triclinic C16H8O9Sn3 [P-1]; r2SCAN+rVV10; energy above hull (E_hull): 220 meV atom⁻¹; cohesive energy: 5.50 eV atom⁻¹; D_calc: 2.83 g/cm³; spin-orbit-corrected formation energy per atom: -0.551 eV atom⁻¹